Computed values

| Formula | Symmetry | Theory | Result |
|---|---|---|---|
| Br15 Co1 Zr6 | Im3̄m, no. 229 | r²SCAN with spin–orbit coupling | valence-band spin-orbit splitting ΔSO 0.052 eV; spin splitting of the valence band 0.00 meV; k-linear spin-splitting coefficient of the valence band 0.00 eV Å; conduction-band split-off energy 0.012 eV; spin-orbit-induced spin splitting in the conduction band 0.00 meV |
| Ba1 Cu1 Sc1 Se3 | Cmcm, no. 63 | r²SCAN with spin–orbit coupling | valence-band spin-orbit splitting ΔSO 0.23 eV; spin splitting of the valence band 0.00 meV; k-linear spin-splitting coefficient of the valence band 0.00 eV Å; spin-orbit-induced spin splitting in the conduction band 0.00 meV; k-linear conduction-band spin-splitting coefficient 0.00 eV Å |